Calculated properties

Q: What does HSE06 hybrid DFT give for Ge5Si10C in P3m1 (remark: doubtful: it includes the strain energy of another functional's geometry)?
A: The ΔE_f is 0.18 eV per atom.

Task: estimate the r2SCAN meta-GGA result for orthorhombic barium cerate in Pnma.
Answer: ΔE_f -3.43 eV per atom
When it is measured, the formation enthalpy is -1686.5 kJ/mol (298.15 K, calorimetry).

Q: What does r²SCAN+rVV10 give for Rb4RhGeCl12 in P4/mmm?
A: The ΔE_f is -1.62 eV per atom.

Q: What does r2SCAN meta-GGA give for VCrFe in P4/nmm?
A: The ΔE_f is -0.08 eV per atom.